DFT results

compound & symmetry & functional & remark & result \\
\hline
Sn$_{3}$K$_{6}$As$_{5}$ & Pmmn & r²SCAN+rVV10 & - & per-atom electron population of the occupied K(3p) states 6.0; band center ε_3p − E$_{VBM}$ of occupied K states -14.54 eV; per-atom electron population of the occupied Sn(5s) states 1.4; band center ε_5s − E$_{VBM}$ of occupied Sn states -7.19 eV; per-atom electron population of the occupied Sn(5p) states 2.4; per-atom electron population of the occupied As(4s) states 1.7 \\
ordered Mg$_{0.5}$Cd$_{0.5}$S & Pmn2$_{1}$ & r²SCAN+rVV10 & - & mean atomic volume 23.7 Å^3/atom \\
CdAg$_{4}$Si$_{2}$S$_{7}$ & Cc & r2SCAN & signs depend on the cell's orientation & piezoelectric constant d31 6.0 pC/N; piezoelectric constant d32 -1.6 pC/N; piezoelectric constant d33 -6.8 pC/N; piezoelectric constant d35 16.5 pC/N \\
InTlNa$_{2}$I$_{4}$ & P2/m & r²SCAN50 & - & calculated E$_{g}$^dir 5.227 eV \\